DFT results

Calculations on the La 3d XPS peak of W2La2O9 (P-1, #2) (reference: fcc lanthanum, in space group 225) with r²SCAN yield an initial-state component of the XPS chemical shift of -2.93 eV.